Calculations on Im3̄m Cr(110) deposited on Pm3̄m RbAu(110) with r2SCAN+rVV10 yield a minimum atom–atom distance between film and substrate of 2.64 angstrom and a potential step due to the interface dipole of 2.42 eV.
Calculations on Pm3̄m CuAu₃(111) deposited on P3̄m1 Hf₂N₂S(0001) with r2SCAN+rVV10 yield a minimum atom–atom distance between film and substrate of 2.12 angstrom and a potential step due to the interface dipole of 0.79 eV.
With r2SCAN+rVV10, we obtain for Fm3̄m Au(110) deposited on I4₁22 CdAs₂(110) a minimum atom–atom distance between film and substrate of 2.45 angstrom and a potential step due to the interface dipole of 1.15 eV.
With r2SCAN+rVV10, we obtain for Pm3̄m NiAl(110) deposited on I4̄2d AgAlS₂(103), lattice match 2 a minimum atom–atom distance between film and substrate of 2.24 angstrom and a potential step due to the interface dipole of -1.01 eV.
With r2SCAN+rVV10, we obtain for P4/mmm MnAl(201) deposited on P6̄2m CaP(101̄0) a minimum atom–atom distance between film and substrate of 2.38 angstrom and a potential step due to the interface dipole of 1.60 eV.
With r2SCAN+rVV10, we obtain for P6̄m2 WN(101̄0) deposited on I4/mmm Ba₂ZrO₄(001) a minimum atom–atom distance between film and substrate of 2.02 angstrom and a potential step due to the interface dipole of 4.42 eV.
With r2SCAN+rVV10, we obtain for F4̄3m BP(100) deposited on Ia3̄ Lu₂O₃(100) a minimum atom–atom distance between film and substrate of 1.37 angstrom and a potential step due to the interface dipole of 3.10 eV.
With r2SCAN+rVV10, we obtain for Fm3̄m Pt(110) deposited on P31c Si₃N₄(101̄0) a minimum atom–atom distance between film and substrate of 2.07 angstrom and a potential step due to the interface dipole of -0.89 eV.
With r2SCAN+rVV10, we obtain for Fm3̄m Au(110) deposited on Pnma MoO₃(100) a minimum atom–atom distance between film and substrate of 2.27 angstrom and a potential step due to the interface dipole of -1.59 eV.
With r2SCAN+rVV10, we obtain for Pm3̄m CoAl(110) deposited on F4̄3m GaAs(110) a minimum atom–atom distance between film and substrate of 2.36 angstrom and a potential step due to the interface dipole of 0.85 eV.
Calculations on P6₃/mmc Ho(101̄1) deposited on P6₃/m Si₃N₄(101̄0) with r2SCAN+rVV10 yield a minimum atom–atom distance between film and substrate of 2.24 angstrom and a potential step due to the interface dipole of -1.49 eV.
With r2SCAN+rVV10, we obtain for Fm3̄m ZrN(100) deposited on P3̄m1 SrMg₂Sb₂(101̄1) a minimum atom–atom distance between film and substrate of 2.18 angstrom and a potential step due to the interface dipole of -0.55 eV.
Calculations on Fm-3m Ir2P(100) on Fd-3m Si(100) with r2SCAN+rVV10 yield a minimum atom–atom distance between film and substrate of 2.33 angstrom and a potential step due to the interface dipole of 0.244 eV.
Calculations on Pm3̄m FeCo(110) deposited on P6₃/mmc WSe₂(0001) with r2SCAN+rVV10 yield a minimum atom–atom distance between film and substrate of 2.49 angstrom and a potential step due to the interface dipole of 0.66 eV.
Calculations on R3̄m PtCoO₂(0001) deposited on Pbam Bi₂Al₄O₉(010) with r2SCAN+rVV10 yield a minimum atom–atom distance between film and substrate of 2.01 angstrom and a potential step due to the interface dipole of 1.34 eV.
Calculations on Im3̄m Nb(110) deposited on P4̄2₁m BaTe₃(100) with r2SCAN+rVV10 yield a minimum atom–atom distance between film and substrate of 2.73 angstrom and a potential step due to the interface dipole of -0.69 eV.
Calculations on P42/mnm TaO2(100) on P41212 SiO2(101) with r2SCAN+rVV10 yield a minimum atom–atom distance between film and substrate of 1.67 angstrom and a potential step due to the interface dipole of -1.21 eV.
With r2SCAN+rVV10, we obtain for P4/mmm MnGa(001) on P63/mmc Cr2AlC(0001) a minimum atom–atom distance between film and substrate of 2.38 angstrom.
Calculations on Fm3̄m Al(100) deposited on I4̄2d ZnGeAs₂(100), lattice match 2 with r2SCAN+rVV10 yield a minimum atom–atom distance between film and substrate of 2.54 angstrom and a potential step due to the interface dipole of 0.0571 eV.
With r2SCAN+rVV10, we obtain for R-3c LaAlO3(01-12) on P-3m1 BaMg2P2(0001) a minimum atom–atom distance between film and substrate of 1.92 angstrom.
With r2SCAN+rVV10, we obtain for P4/nmm Ta2Se(001) on P-4m2 HgCdTe2(001) [zincblende (100)] a minimum atom–atom distance between film and substrate of 3.11 angstrom and a potential step due to the interface dipole of -0.47 eV.
With r2SCAN+rVV10, we obtain for P6₃/mmc V₂AlC(101̄0) deposited on Pbcn MgTe₂O₅(110) a minimum atom–atom distance between film and substrate of 1.78 angstrom and a potential step due to the interface dipole of -1.80 eV.
Calculations on Fm3̄m PtIn₂(111) deposited on R3̄m Ba₂NF(0001) with r2SCAN+rVV10 yield a minimum atom–atom distance between film and substrate of 2.27 angstrom and a potential step due to the interface dipole of 1.39 eV.
Calculations on Im3̄m Mo(110) deposited on F4̄3m CdTe(110) with r2SCAN+rVV10 yield a minimum atom–atom distance between film and substrate of 2.74 angstrom and a potential step due to the interface dipole of 0.732 eV.